{"compound": "HgO", "space_group": "P41", "method": "HSE06 with spin-orbit coupling", "band gap with spin-orbit coupling in HSE06 [eV]": 2.69, "spin splitting at the valence edge in HSE06 [meV]": 0.000, "linear coefficient of the valence edge's spin splitting in HSE06 [eV Å]": 0.02, "share of Rashba's pattern in the valence edge's spins in HSE06 [%]": 0.00, "spin splitting at the conduction edge in HSE06 [meV]": 5, "linear coefficient of the conduction edge's spin splitting in HSE06 [eV Å]": 0.20, "expt.": "HgO (Pnma): band gap = 2.2 eV"}
{"compound": "Cu2ZnSiTe4", "space_group": "No. 82", "method": "HSE06 with spin-orbit coupling", "band gap with spin-orbit coupling in HSE06 [eV]": 1.05, "split-off energy of the valence edge in HSE06 [eV]": 0.748, "spin splitting at the valence edge in HSE06 [meV]": 0.000, "linear coefficient of the valence edge's spin splitting in HSE06 [eV Å]": 0.08, "share of Rashba's pattern in the valence edge's spins in HSE06 [%]": 0.00, "share of the valence edge's spins on one axis in HSE06 [%]": 51, "expt.": "Cu2ZnSiTe4 (tetragonal, I-42m): band gap = 1.47 eV"}